First-principles data

trigonal B$_{8}$N$_{8}$O$_{6}$Ti$_{3}$ (P$\bar{3}$) was studied in r2SCAN, where its unit cell volume equals 509.5 Å³, its number of formula units Z equals 2 and its volume per atom equals 10.19 Å³. Within HSE06, tetragonal Co$_{4}$InSc$_{5}$ (P4/mmm) (remark: doubtful) is found to have a unit cell volume (10 atoms) of 177.3 Å³. Within rigid-ion Morse (force field), monoclinic Al$_{3}$O$_{6}$Sc (Cm) is found to have a volume of the unit cell of 196.4 Å³, a number of atoms in the cell of 20 and a volume per atom of 9.822 Å³. Within PBEsol, B2 AgCd is found to have a cell volume (Z = 1) of 36.36 Å³ and a volume per atom of 18.18 Å³. Within r2SCAN, Ca2CeZrP4 (P2/m) is found to have a unit cell volume of 183.9 Å³ and a number of atoms in the cell of 8. Within PBEsol, K2AuCl4 (P4/mmm) is found to have a unit cell volume of 202.1 Å³ and a number of atoms in the cell of 7. orthorhombic Ga$_{2}$Zr (Cmmm) was studied in PBE, where its unit cell volume (12 atoms) equals 216.2 Å³ and its volume per atom equals 18.01 Å³. Within r2SCAN, orthorhombic CuGaMn$_{6}$N$_{2}$ (Amm2) is found to have a cell volume of 242.8 Å³, a number of atoms in the cell of 20 and a volume per atom of 12.14 Å³. rhombohedral Cl$_{2}$HLi (R$\bar{3}$m) was studied in r2SCAN, where its volume of the unit cell (hexagonal axes, 12 atoms) equals 217.6 Å³. Within vdW-DF2, trigonal Ir$_{2}$Ni (P$\bar{3}$m1) is found to have a unit cell volume of 43.99 Å³ and a number of atoms in the cell of 3. Within PET-OMAD-S (machine-learned potential), trigonal Mg$_{2}$N$_{6}$Si$_{3}$Zn (P31m) is found to have a volume of the conventional unit cell (12 atoms) of 128.6 Å³. Within r2SCAN, Lu3NiGa2Al3 (P-62m) is found to have a unit cell volume of 164.5 Å³ and a number of formula units Z of 1. tetragonal As$_{3}$IrRh$_{5}$ (I$\bar{4}$m2) was studied in r2SCAN, where its unit cell volume equals 277.4 Å³ and its number of formula units Z equals 2. rhombohedral FeNb$_{3}$Zr$_{2}$ (R$\bar{3}$m) was studied in PBEsol, where its unit cell volume (hexagonal axes) equals 324.2 Å³ and its number of atoms in the cell equals 18. triclinic Ga$_{20}$La$_{12}$O$_{47}$Te (P1) was studied in HSE06, where its unit cell volume (80 atoms) equals 1047 Å³. AlSb (F-43m) was studied in PBE, where its cell volume V equals 241.1 Å³, its number of atoms in the cell equals 8 and its volume per atom equals 30.14 Å³. Within r2SCAN, Sc2Ni2Si (Fdd2) is found to have a unit cell volume (Z = 8) of 615.2 Å³ and a volume per atom of 15.38 Å³. Within SG4, monoclinic Au$_{2}$Bi$_{2}$Sn (P2$_{1}$/m) is found to have a conventional cell volume (10 atoms) of 257.4 Å³ and a volume per atom of 25.74 Å³. Within PET-MAD-S 1.6 (machine-learned potential), monoclinic GeN$_{4}$SiZn$_{2}$ (Pc) is found to have a cell volume V of 172.7 Å³ and a number of formula units Z of 2. Within r2SCAN+rVV10, RbTiO(NO3)3 (P21) is found to have a cell volume (30 atoms) of 416.4 Å³ and a volume per atom of 13.88 Å³. tetragonal AgCdCuGeSe$_{4}$ (I$\bar{4}$) was studied in r2SCAN+rVV10, where its volume of the unit cell equals 388.5 Å³ and its number of atoms in the cell equals 16. tetragonal HfS$_{4}$Sn (P$\bar{4}$m2) was studied in PET-OMat-S (machine-learned potential), where its conventional cell volume equals 131.4 Å³ and its number of atoms in the cell equals 6. Within PBEsol, tetragonal C$_{2}$NbTi (P4/mmm) is found to have a unit cell volume (Z = 1) of 41.99 Å³. Within GAM, hexagonal Cl$_{2}$INa (P6$_{3}$/mmc) is found to have a unit cell volume (8 atoms) of 267.8 Å³. monoclinic In$_{3}$LaS$_{6}$ (P2$_{1}$/m) was studied in HSE06, where its unit-cell volume equals 449.4 Å³ and its number of atoms in the cell equals 20. monoclinic HgLi$_{2}$SSe$_{3}$Sn (Cm) was studied in PET-OMAD-S (machine-learned potential), where its conventional cell volume (Z = 2) equals 396.1 Å³. hexagonal chromium disilicide was studied in RPBE, where its unit-cell volume equals 108.8 Å³ and its number of atoms in the cell equals 9. Within r2SCANh, tetragonal RhTi (P4/mmm) is found to have a unit cell volume of 29.56 Å³, a number of atoms in the cell of 2 and a volume per atom of 14.78 Å³. orthorhombic KNaNbO$_{6}$Ta (Pmmm) was studied in HSE06, where its unit cell volume (10 atoms) equals 124.2 Å³. Within rMS-RPBEl, Ba3As2P (P-62m) is found to have a cell volume of 433.6 Å³ and a number of atoms in the cell of 12. Within PET-OMat-S (machine-learned potential), tetragonal sodium chloride (NaCl) (I4/mmm) is found to have a unit-cell volume (Z = 2) of 92.34 Å³ and a volume per atom of 23.09 Å³. tetragonal PdPt$_{2}$Y (P4/mmm) was studied in PET-OMat-S (machine-learned potential), where its unit cell volume equals 69.95 Å³ and its number of atoms in the cell equals 4.